## rocksalt ZrN (space group #225), +3% uniaxial strain along [111]
DFT (PBEsol) results
bulk resistivity × MFP, basal plane: 6.893 10⁻¹⁶ Ω m²
c-axis resistivity scaling figure of merit (ρ_0λ): 6.983 10⁻¹⁶ Ω m²
strain-induced change in total energy: 10.68 meV/atom
uniaxial stress (tension positive): 9.848 GPa